Calculated properties

BaGe$_{2}$P$_{2}$ (P4$_{2}$mc), O substituting for P (O$_{P}$), in the growth that favours it most by r2SCAN with HSE06 band edges → ΔE$_{f}$(q = +1) with the Fermi energy at the VBM 1.43 eV, ΔE$_{f}$(q = 0) with the Fermi energy at the VBM 2.62 eV, ΔE$_{f}$(q = -1) with the Fermi energy at the VBM 3.22 eV
K$_{2}$WSe$_{4}$ (Pnma) by r2SCAN+rVV10 → total magnetic moment per atom 0.00 μB per atom
MoNi$_{5}$ (P$\bar{6}$2m) by DFT (r2SCAN) → real part of the dielectric function at 633 nm 4.5, imaginary part of the dielectric function at 633 nm 34
Bi$_{2}$NiPtO$_{6}$ (R3), at 300 K by r2SCAN+U → lattice contribution to the thermal conductivity 4.9 W/(m·K), lattice contribution to thermal conductivity in the isotopically pure limit 4.9 W/(m·K), lattice thermal conductivity including grain-boundary scattering (100 nm grains) 2.9 W/(m·K), lattice contribution to the thermal diffusivity 1.8 mm²/s, isochoric heat capacity Cv 2.69 MJ/(m³ K), specific-heat-weighted anharmonic phonon linewidth in percent of frequency 3.4
Rb$_{3}$Ag$_{2}$PbCl$_{9}$ (P$\bar{3}$m1) by r2SCAN+rVV10 → light transmittance τ$_{v}$ of a 10 nm layer 92 %, width of the hyperbolic region 0.00 eV, mean imaginary part of the interband dielectric function from 800 to 2500 nm 5.8
MnSc$_{3}$N$_{4}$ (Cmmm) by DFT (r2SCAN) → maximum sphere-projected spin moment 3.34 μB
Rb$_{2}$MnSiTe$_{4}$ (I$\bar{4}$2m) by r2SCAN+rVV10 → hole eff. mass (ab plane) 2.3 mₑ, hole effective mass along the c axis 1.5 mₑ
Sr$_{2}$AgBiO$_{6}$ (P2$_{1}$/c), at 600 K by DFT (r2SCAN) → frequency ω at which the normalized cumulative κ$_{L}$ of 100 nm grains reaches 50% 52 1/cm, frequency ω at which the normalized cumulative κ$_{L}$ of 100 nm grains reaches 90% 165 1/cm
amorphous In57Zn43 oxide by r2SCAN+rVV10 (remark: a learned potential made the glass) → minimum thermal conductivity κ$_{min}$ at 300 K from the Cahill model 0.88 W/(m·K), Cahill-Pohl minimum thermal conductivity at high temperature 0.98 W/(m·K), speed of sound (longitudinal) 4.91 km/s, transverse sound speed c$_{T}$ 2.40 km/s
Pd$_{2}$RhGe (Fmmm) by DFT (r2SCAN) (remark: metallic, and in good metals electrons carry most of the heat) → B/G 3.20, longitudinal speed of sound 4.87 km/s, shear sound velocity 2.29 km/s, average speed of sound 2.58 km/s, Debye temperature 314 K, minimum lattice contribution to the thermal conductivity 0.88 W/(m·K)
Eu$_{2}$PtSi$_{3}$ (P6/mmm) by DFT (r2SCAN) → total magnetic moment per atom 1.15 μB per atom
Ti$_{2}$FeGa (P4/mmm) by r2SCAN with spin–orbit coupling → orbital magnetic moment of titanium with spins along the a axis -0.010 μB
CdCl2-type CdBr$_{2}$ (R$\bar{3}$m), holes by HSE06 with spin–orbit coupling → Seebeck coefficient at 600 K and a carrier concentration of 1e+18 cm⁻³ 814 μV/K, Seebeck coefficient at 600 K and a carrier concentration of 1e+19 cm⁻³ 616 μV/K, Seebeck coefficient at 600 K and a carrier concentration of 1e+20 cm⁻³ 418 μV/K, Seebeck coefficient at 600 K and a carrier concentration of 1e+21 cm⁻³ 223 μV/K
Sm$_{2}$BiO$_{2}$ (I4/mmm) by DFT (r2SCAN) → average Sm Bader charge 2.01 e, average Bi Bader charge -1.23 e, average O Bader charge -1.40 e
CePu$_{2}$H$_{8}$ (Immm) by hybrid DFT (HSE06) → calculated band gap 0.00 eV
Rb$_{5}$NpO$_{6}$ (C2/m) by DFT (r2SCAN) → neptunium electric field gradient (V$_{zz}$) -5.97 ×10²¹ V/m², quadrupole asymmetry parameter for neptunium 0.29
amorphous Si85C15 at 2.364 g/cm³ by r2SCAN+rVV10 (remark: a learned potential made the glass) → scalar pressure P -2.8 GPa
amorphous Al$_{2}$O$_{3}$ with a crystalline ReZr overlayer, interfacial oxygen 2 nm⁻² by r2SCAN with HSE06 band edges (remark: a learned potential made the glass; doubtful) → hole injection barrier 4.715 eV
Y$_{2}$MnSe$_{4}$ (Fd$\bar{3}$m), at 600 K by r2SCAN+rVV10 → lattice contribution to the thermal conductivity 2.2 W/(m·K), lattice contribution to thermal conductivity in the isotopically pure limit 2.2 W/(m·K), lattice thermal conductivity including grain-boundary scattering (100 nm grains) 1.5 W/(m·K), lattice contribution to the thermal diffusivity 1.5 mm²/s, isochoric heat capacity Cv 1.50 MJ/(m³ K), specific-heat-weighted anharmonic phonon linewidth in percent of frequency 3.1
CsNaTeCl$_{6}$ (P312) by r2SCAN shifted to the HSE06 gap with spin–orbit coupling → absorption threshold for vertical transitions at α = 1 μm⁻¹ 3.63 eV, calculated E$_{onset}$ − E$_{g}$ 0.07 eV, absorption threshold for vertical transitions at α = 10 μm⁻¹ 3.63 eV, α$_{direct}$ at λ = 589 nm 0.00 per μm, theoretical maximum power conversion efficiency of a 0.5 μm thick solar cell from direct absorption 0.8 %
La$_{2}$Fe$_{2}$Al (P4/mbm) by r2SCAN with spin–orbit coupling → MCA constant 0.23 MJ/m³, magnetic anisotropy ΔE 0.079 meV per magnetic atom, μ₀H_K 1.4 T, κ (magnetic hardness) 1.28, theoretical (BH)_max 34 kJ/m³, μ₀M_spin 0.42 T
Mg3Pd (P63/mmc) by DFT (r2SCAN) → total magnetic moment per atom 0.00 μB per atom
Na3LiPb2O6 (C2/m), at 300 K by DFT (r2SCAN) → frequency at which the normalised accumulated lattice thermal conductivity reaches 50% 48 1/cm, frequency at which the normalised accumulated lattice thermal conductivity reaches 90% 154 1/cm
Immm Nb3B4(001) on Pnnm FeP2(010) by r2SCAN+rVV10 (remark: this method failed a lab check: work of separation) → work of separation per unit area 3.52 J m⁻²
CaGeO$_{3}$ perovskite (120) (Pnma), O-terminated, with O and Ca$_{2}$Ge$_{2}$O$_{2}$ beneath by DFT (r2SCAN) → occupied surface-state energy relative to the VBM 0.36 eV, mean in-plane tensile surface stress 0.4 N/m
antiperovskite Sc$_{3}$SnC by DFT (r2SCAN) → ΔH$_{f}$ -0.90 eV atom⁻¹
NiTi$_{4}$S$_{8}$ (C2/m) by DFT (r2SCAN) → Ni root mean square displacement (1D RMSD) at 0 K 0.048 angstrom, Ti root mean square displacement (1D RMSD) at 0 K 0.047 angstrom, S root mean square displacement (1D RMSD) at 0 K 0.048 angstrom
Ca[B(OH)$_{4}$]$_{2}$ (P$\bar{1}$) by r2SCAN+rVV10 → elastic stiffness constant C$_{45}$ -3.5 GPa, elastic stiffness constant C$_{46}$ 5.9 GPa, elastic stiffness constant C$_{56}$ -1.9 GPa
NbAu$_{3}$Zn$_{2}$ (P4/mmm) by DFT (r2SCAN) → elastic stiffness constant C$_{11}$ 188 GPa, elastic stiffness constant C$_{12}$ 128 GPa, elastic stiffness constant C$_{13}$ 143 GPa, elastic stiffness constant C$_{33}$ 165 GPa, elastic stiffness constant C$_{44}$ 65.3 GPa, elastic stiffness constant C$_{66}$ 50.6 GPa
Cs$_{2}$RhF$_{6}$ (I4/mmm) by hybrid DFT (HSE06) → maximum absolute local magnetic moment on Rh (atomic-sphere integration) 0.62 μB
NaHSO$_{4}$ (P2$_{1}$/c) by DFT (r2SCAN) → frequency of the highest polar LO mode 3235 1/cm
Au$_{2}$Sn (I4/mmm) by HSE12+SOC (remark: doubtful) → ⟨v$_{F}$⟩ 13.06 10⁵ m/s